{"compound": "Mo₅RuRhAl", "space_group": "Pmm2", "method": "DFT (PBEsol)", "lowest optical phonon at the zone centre (negative if imaginary) [cm⁻¹]": 128.0, "electron-phonon coupling constant λ": 0.411, "electrons' mean free path at 300 K [nm]": 5.420}
{"compound": "La₅YGa₆", "space_group": "Cmmm", "method": "r2SCAN meta-GGA", "nearest neighbours (Y–Ga) [Å]": 3.13, "nearest neighbours (La–Ga) [Å]": 3.20}
{"compound": "Lu₂ZnNi₂", "space_group": "Immm", "method": "r2SCAN meta-GGA", "density of states within about 0.2 eV of the Fermi level [states/eV per atom]": 0.547}
{"compound": "C₁₈H₁₄FN₃O₂S₂", "space_group": "P1̄", "method": "r2SCAN+rVV10", "field gradient Vzz (F) [×10²¹ V/m²]": 27.2, "field gradient's asymmetry (F)": 0.19}
{"compound": "Ca2Ti2As2OCl2", "space_group": "I4/mmm", "system": "+1.5% biaxial strain in the (001) plane", "method": "PBEsol+DMFT", "largest lasting moment of a d shell in the paramagnet [μB]": 0.370, "largest instantaneous moment of a d shell [μB]": 1.503, "mass enhancement of the quasiparticles": 1.468}
{"compound": "Ba₃Sr₃Pb₂SbGe₃", "space_group": "C2", "method": "r2SCAN meta-GGA", "mean distance from the Sb site to its 2 nearest neighbours [Å]": 2.884}
{"compound": "CaGaB₃O₇", "space_group": "Cmme", "method": "r2SCAN meta-GGA", "electrons per atom (filled shells, Ga 4s)": 0.5, "band centre from the valence band top (filled shells, Ga 4s) [eV]": -6.19, "electrons per atom (filled shells, Ga 4p)": 0.8, "band centre from the valence band top (filled shells, Ga 4p) [eV]": -4.16, "electrons per atom (filled shells, B 2p)": 1.0, "band centre from the valence band top (filled shells, B 2p) [eV]": -5.43}
{"compound": "Gd₅Y₃O₁₂", "space_group": "I2₁2₁2₁", "system": "at 600 K", "method": "r2SCAN meta-GGA", "median free path (heat carriers) [nm]": 62, "median speed (heat carriers) [km/s]": 2.9, "median lifetime (heat carriers) [ps]": 19}
{"compound": "WMo₂S₂Se₄", "space_group": "Cm", "method": "r2SCAN+D3(BJ)", "lattice constant a [Å]": 15.92, "lattice constant b [Å]": 3.261, "lattice constant c [Å]": 7.428, "density [g/cm³]": 7.093, "mean distance to the nearest neighbour [Å]": 2.465, "β of the conventional cell [°]": 113.4}
{"compound": "BaAg2Te2", "space_group": "P-3m1", "method": "r2SCAN+rVV10 shifted to the HSE06 gap", "refractive index at long wavelengths": 2.80, "electronic permittivity": 7.86, "refractive index at 589 nm": 3.29, "birefringence at long wavelengths": 0.049, "birefringence at 589 nm": 0.071, "onset of direct absorption at 1 per μm [eV]": 1.89}
{"compound": "Mn₃Rh₄Cu", "space_group": "Pmmm", "method": "r2SCAN meta-GGA", "states at the Fermi level per eV per atom of its element (Mn 3d)": 0.65, "states at the Fermi level per eV per atom of its element (Rh 4d)": 1.19, "states at the Fermi level per eV per atom of its element (Cu 3d)": 0.62}
{"compound": "a-Te₀.₃₇As₀.₃₆Ge₀.₂₇", "method": "r2SCAN+rVV10", "remark": "a learned potential made the glass", "density [g/cm³]": 5.21}
{"compound": "sinoite (Si₂ON₂)", "system": "(110) surface plane, SiN-terminated, with O beneath, from the bulk band edges", "method": "r2SCAN meta-GGA", "surface electron affinity [eV]": 1.5}
{"compound": "RbTlGeOS₂", "space_group": "C2/m", "method": "r2SCAN+rVV10", "nearest neighbours (Ge–O) [Å]": 1.84, "nearest neighbours (Ge–S) [Å]": 2.15, "nearest neighbours (Tl–S) [Å]": 2.88, "nearest neighbours (Rb–O) [Å]": 3.10}
{"compound": "Ca₂ScPd₅Zn₂", "space_group": "P4/mbm", "method": "r2SCAN meta-GGA", "states at the Fermi level per eV per atom of its element (Ca 3d)": 0.32, "states at the Fermi level per eV per atom of its element (Sc 3d)": 0.65, "states at the Fermi level per eV per atom of its element (Pd 4d)": 0.14, "states at the Fermi level per eV per atom of its element (Zn 3d)": 0.006}
{"compound": "Cu₂ZnSnS₂Te₂", "space_group": "Fmm2", "method": "r2SCAN meta-GGA", "lowest optical phonon at the zone centre (negative if imaginary) [cm⁻¹]": 56.86}
{"compound": "CuNi₂SbO₆", "space_group": "R3", "method": "r2SCAN+U", "distance to the next valence band of its spin [eV]": 0.00}
{"compound": "cubic cadmium telluride (110) on tetragonal zinc tin antimonide (110)", "method": "r2SCAN+rVV10 with HSE06 band edges", "remark": "not checked against measurements", "valence offset (film less substrate) [eV]": -0.78, "conduction offset (film less substrate) [eV]": 0.15}
{"compound": "BaVSbO₆", "space_group": "P3̄1c", "method": "HSE06 hybrid DFT", "calculated least direct gap [eV]": 3.15, "calculated band gap with spin-orbit coupling [eV]": 3.14, "calculated least direct gap with spin-orbit coupling [eV]": 3.14}
{"compound": "CsAgAl2Br8", "space_group": "P-3", "method": "r2SCAN+rVV10 shifted to the HSE06 gap", "onset of direct absorption at 1 per μm [eV]": 5.29, "calculated onset above band gap [eV]": 0.81, "onset of direct absorption at 10 per μm [eV]": 5.94, "direct absorption at 589 nm [per μm]": 0.00, "efficiency of an ideal solar cell 0.5 μm thick by direct absorption [%]": 0.0}
{"compound": "GaCr₃Se₅", "space_group": "C2/m", "method": "r2SCAN meta-GGA", "effective density of valence states at 300 K [per cm³]": 2.7e+19, "distance to the next valence band of its spin [eV]": 0.28, "distance to the valence top of the other spin [eV]": 0.49}
{"compound": "PbMn₅Cl₁₂", "space_group": "C2/m", "method": "r2SCAN+U+rVV10 shifted to the HSE06 gap", "onset of direct absorption at 1 per μm [eV]": 5.02, "calculated onset above band gap [eV]": 0.30, "onset of direct absorption at 10 per μm [eV]": 5.66, "direct absorption at 589 nm [per μm]": 0.00, "efficiency of an ideal solar cell 0.5 μm thick by direct absorption [%]": 0.0}
{"compound": "Lu₂Os₂Si₂C", "space_group": "C2/m", "method": "r2SCAN meta-GGA", "mean interband ε2 from 800 to 2500 nm": 18}
{"compound": "BaRuP", "space_group": "P4/nmm", "method": "r2SCAN meta-GGA", "phonon energy below which half of the resistivity at 77 K lies [meV]": 9.9}